[r2SCAN+rVV10 with HSE06 band edges] YCuS2(100) covered by HoRh(110) (remark: this method failed a lab check: a barrier's change between two metals on one substrate; 4f levels left out): n-type Schottky barrier height = 0.61 eV, p-type Schottky barrier height = 2.04 eV